Simulation summary

When ordered Ta$_{0.5}$Nb$_{0.5}$N (P$\bar{6}$m2, No. 187) is calculated with r2SCAN, with independent particles, the film's extinction coefficient k at 365 nm is 2.16 and the film's refractive index n at 365 nm is 3.82.
When ScIr$_{3}$B (P4/mbm, No. 127) is calculated with r2SCAN, with independent particles, the film's extinction coefficient k at 365 nm is 2.96 and the film's refractive index n at 365 nm is 2.80.